Computed values

When Ru2Ta (space group Pnma, orthorhombic) is calculated with r2SCAN meta-GGA, the imaginary dielectric function ε_2 (interband only) at 3 eV is 28 and the imaginary dielectric function ε_2 (interband only) at 5 eV is 17.

We ran HSE06 hybrid DFT on Ge3SeSnTe3 (space group R3m, rhombohedral) and found that its calculated band-gap energy is 0.7 eV.

We ran r2SCAN meta-GGA on Cs2O12SrV4 (space group P4/mmm, tetragonal) and found that its n-type DOS effective mass is 2.8 m₀, its effective DOS N_c (T = 300 K) is 1.2e+20 cm^-3, its energy distance from the lowest conduction band to the next is 0.05 eV, its valence-band hole effective mass is 3.6 m₀, its density-of-states mass m_d* for holes is 3.5 m₀ and its effective density of states in the valence band at 300 K is 1.6e+20 cm^-3.

We ran HSE06 + SOC on holes in LuHCl (space group R-3m) and found that its peak relaxation-time-normalized power factor at 300 K is 0.29 ×10¹⁰ W/(m K² s), its peak relaxation-time-normalized power factor at 600 K is 0.82 ×10¹⁰ W/(m K² s) and its peak relaxation-time-normalized power factor at 900 K is 1.4 ×10¹⁰ W/(m K² s).

When Cr3Si on top of AlP (001) is calculated with r2SCAN meta-GGA, the interfacial energy is 1.70 J/m2.

We ran MVS on Ba4BiO8Y (space group Cmmm, orthorhombic) and found that its average electron effective mass is 0.57 m₀.

We ran r2SCAN meta-GGA on Mg2ScNbO6 (space group R3) and found that its Nb quadrupolar coupling constant C_Q (absolute value) is 31.0 MHz and its highest NQR transition frequency for Nb is 5.17 MHz.

We ran HSE06 hybrid DFT on F on Br's site in Ta3SBr7 (space group Cm) (site 4b at 0.18 0.25 0.27) and found that its (+1/0) level relative to the valence band maximum is 0.14 eV and its (+1/0) level's depth below the conduction band minimum is 1.45 eV.

We ran r2SCAN+rVV10 on AuCsSSe2 (space group C2/c, monoclinic) and found that its average electron effective mass is 0.51 m₀.

When InKO2 (space group P63/mmc, hexagonal) is calculated with DSH, the calculated lowest direct band-gap energy E_dir is 5.285 eV.

When CoMn2Pd (space group P4/mmm, tetragonal) is calculated with r2SCAN + SOC, the orbital moment of Co for c-axis magnetisation is 0.038 Bohr magnetons.

We ran r2SCAN meta-GGA on ScTaPd6 (space group P4/mmm) and found that its imaginary dielectric function ε_2 (interband only) at 0.5 eV is 13, its imaginary dielectric function ε_2 (interband only) at 0.75 eV is 18, its imaginary dielectric function ε_2 (interband only) at 1 eV is 15, its imaginary dielectric function ε_2 (interband only) at 1.25 eV is 19, its imaginary dielectric function ε_2 (interband only) at 1.5 eV is 29 and its imaginary dielectric function ε_2 (interband only) at 2 eV is 40.

We ran r2SCAN meta-GGA on La3Zr5Ta2 (space group P21/m) and found that its D_calc is 7.70 g cm⁻³, its energy above the convex hull of competing phases is 45 meV per atom, its cohesive energy (E_coh) is 5.57 eV atom⁻¹ and its total DOS at the Fermi energy is 1.00 per eV per atom.

When the monoclinic MoO2 (100)/rhombohedral PtCoO2 (0001) interface is calculated with r2SCAN+rVV10, the work of separation is 3.73 J/m2, the shortest interatomic distance across the interface is 1.99 angstrom and the contact potential difference (CPD) is -0.945 eV.

We ran r2SCAN with HSE06 band edges on nitrogen at the oxygen position (NO) in AgO4PZn (space group P21/c, monoclinic) (site 4e at 0.48 0.54 0.72, in the growth that favours it most) and found that its formation energy (charge +1, Fermi level at VBM) is 4.09 eV, its formation energy (charge 0, Fermi level at VBM) is 3.98 eV and its formation energy (charge -1, Fermi level at VBM) is 6.01 eV.

We ran r2SCAN + SOC on BiLiYb (space group Pnma, orthorhombic) (remark: The undoped crystal's own electrons and holes change the coefficient by 10 μV/K or more up to 10²¹ per cm³ at 300 K, up to 10²¹ at 600 K and up to 10²¹ at 900 K, and the second set's often at heavier doping and lower temperature too. Those values, of which some even have their sign reversed, hang on the overlap, and on giving electrons and holes the same relaxation time. r2SCAN can close a real gap; The holes are so heavy that they may hop rather than move in bands, which the calculation assumes) and found that its intrinsic Seebeck coefficient at 300 K with DOS scattering is -92 μV/K, its intrinsic Seebeck coefficient at 600 K with DOS scattering is -62 μV/K and its intrinsic Seebeck coefficient at 900 K with DOS scattering is -42 μV/K.

We ran r2SCAN meta-GGA on NpO8P2Sr (space group Cmce, orthorhombic) and found that its heat of formation is -3.1 eV atom⁻¹.

We ran r2SCAN+rVV10 on C14H10O2N2Cl2 (space group P-1) and found that its d_NN(H–N) is 1.02 angstrom, its d_NN(C–H) is 1.08 angstrom, its d_NN(C–O) is 1.24 angstrom, its C–C nearest-neighbor distance is 1.39 angstrom and its d_NN(C–Cl) is 1.74 angstrom.

When Sn2Te5 (space group C2/m, monoclinic) is calculated with HSE06 hybrid DFT (remark: doubtful: it includes the strain energy of another functional's geometry), the heat of formation is -0.1 eV atom⁻¹.

When C2GaGeTa4 (space group P-6m2, hexagonal) (on the lattice of V4GaGeC2) is calculated with TM, the density of states within about 0.2 eV of the Fermi energy is 0.290 states/eV per atom.

We ran r2SCAN meta-GGA on PbIn2O4 (space group Fd-3m) and found that its heat of formation is -1.7 eV atom⁻¹.

We ran r2SCAN+rVV10 on the tetragonal InGaP2 (100) [zincblende (110)]/SiO2 (100) [P41212] interface and found that its shortest interatomic distance across the interface is 1.66 angstrom.

We ran HSE06 hybrid DFT on a vacancy of Be next to a vacancy of O in wurtzite BeO (space group P63mc) and found that its (-1/-2) level relative to the valence band maximum is 5.87 eV and its (-1/-2) level's depth below the conduction band minimum is 3.71 eV.

We ran r2SCAN meta-GGA on Ti3SiC2 on AlGaN2(0001) and found that its interfacial energy is -1.27 J/m2.